Simulation summary

According to r2SCAN+U, tetragonal IrMnBiO₆ (P4₂nm, No. 102) has a states at the Fermi level of 0.13 per eV per atom.
According to DFT (r2SCAN), tetragonal GaCu₄Ca₂Ge₃ (P-4m2, No. 115) has a states at the Fermi level of 0.37 per eV per atom.
According to r2SCAN+rVV10, monoclinic Y₂La₃CaTe₆ (C2/m, No. 12) has a states at the Fermi level of 0.60 per eV per atom.
According to DFT (r2SCAN), La2Ni9In (Cmmm) has a states at the Fermi level of 0.73 per eV per atom.